ZnTl₂KF₅ (space group Immm) by r²SCAN => calculated bandgap 3.65 eV
YAgSn2Se4 (space group P2/m), electrons by r2SCAN + spin-orbit coupling (remark: The undoped crystal's own electrons and holes change the coefficient by 10 μV/K or more up to 10¹⁸ per cm³ at 600 K and up to 10¹⁹ at 900 K, and the second set's often at heavier doping and lower temperature too. Those values, of which some even have their sign reversed, hang on the gap, and on giving electrons and holes the same relaxation time. r2SCAN usually makes a gap too narrow. HSE06 gives these bands a gap of 0.90 eV) => maximum PF/τ at 300 K 19 ×10¹⁰ W/(m K² s), maximum PF/τ at 600 K 45 ×10¹⁰ W/(m K² s), maximum PF/τ at 900 K 73 ×10¹⁰ W/(m K² s)
TiHfMg₂O₆ (space group R3), +1.5% uniaxial strain along [0001], other dimensions held by r²SCAN => E_strained − E_unstrained 2.162 meV atom⁻¹, σ (uniaxial, tension positive) 4.263 GPa
NiSbTe (space group Pmn2₁) by r²SCAN => formation energy -0.21 eV/atom
Ga₅As₄Sb (space group I4̄), Pb-for-Ga substitution (Pb_Ga) (next to 4 As), 1 in 20 by LDA (remark: doubtful: it includes the strain energy of another functional's geometry) => substitution energy E_sub 1.43 eV
wurtzite BeO (space group P6₃mc), at 300 K by r²SCAN => lattice heat conductivity 380 W/mK, isotopically pure κph 390 W/mK, κ_lat (grain size 100 nm) 160 W/mK, phonon thermal diffusivity Dph 120 mm²/s, isochoric heat capacity Cv 3.06 MJ/(m³ K), heat-capacity-weighted anharmonic linewidth (% of frequency) 0.18 [experiment: thermal conductivity = 260 W/(m K) (wurtzite)]
Fm-3m LaSe(100) on P42/mnm SnO2(100) by r2SCAN+rVV10 => shortest film–substrate distance 2.08 Å, interfacial dipole -3.29 eV
RuNa₄N₃ (space group Cc), 99Ru Mössbauer parameters by r²SCAN => δIS (Ru, rel. to Ru metal) 0.76 mm/s, quadrupole coupling eQV_zz at the Ru site -0.77 mm/s, Ru-site Vzz -10.0 ×10²¹ V/m², Ru-site field-gradient asymmetry parameter 0.69
defect chalcopyrite CdIn2Te4 (space group I-4), Te 3d core level, reference: NiTe2, in space group 164 by r²SCAN => core-level binding energy referenced to the VBM 572.11 eV, XPS binding energy shift -0.51 eV, core-level binding energy shift due to initial-state effects -1.34 eV, relaxation contribution to the binding energy shift 0.83 eV
Al₃AgSc₃Si₂ (space group P6̄2m) by r²SCAN => N_3d(EF) of Sc in states/(eV·Sc atom) 0.91, N_4d(EF) of Ag in states/(eV·Ag atom) 0.15, N_3p(EF) of Al in states/(eV·Al atom) 0.28, N_3p(EF) of Si in states/(eV·Si atom) 0.26
Co2TiGa (space group P4/mmm) by r²SCAN => ħω_p 3.53 eV, rms band velocity at the Fermi level 4.66 ×10⁵ m/s, bulk resistivity × electron mean free path 19.2 ×10⁻¹⁶ Ω m², smallest intraband plasma frequency 3.49 eV, largest principal plasma frequency 3.55 eV, ρ × λ (best axis) 18.7 ×10⁻¹⁶ Ω m²
InCaSrN (space group Cmcm) by r²SCAN => average Sr Bader charge 1.35 e, average Ca Bader charge 1.38 e, average In Bader charge -0.72 e, average N Bader charge -2.01 e
Sr2Ag5Al3 (space group Ibam) by r²SCAN => ħω_p 3.32 eV, rms band velocity at the Fermi level 4.99 ×10⁵ m/s, bulk resistivity × electron mean free path 24.6 ×10⁻¹⁶ Ω m², smallest intraband plasma frequency 2.71 eV, largest principal plasma frequency 3.92 eV, ρ × λ (best axis) 19.2 ×10⁻¹⁶ Ω m²
TiGeTe6 (space group C2/m), N on Te's site, site 4i at 0.37 0 0.54, in the growth that favours it most by r2SCAN+rVV10 with HSE06 band edges => formation energy at the VBM for charge state 0 2.82 eV, formation energy at the VBM for charge state -1 2.83 eV
In₂CaO₄ (space group Pnma) by r²SCAN => density of states effective mass for electrons 0.28 m₀, effective density of states at the conduction band edge at 300 K 3.8e+18 per cm³, E_CB2 − E_CB1 1.61 eV, hole effective mass mh* 4.5 m₀, density of states effective mass of holes 14 m₀, hole effective density of states (Nv) at 300 K 1.3e+21 per cm³
SnO₂(101) covered by Sr₃P₄(010) by r2SCAN+rVV10 with HSE06 band edges => Ev(film) - Ev(substrate) 3.03 eV, Ec(film) - Ec(substrate) 1.67 eV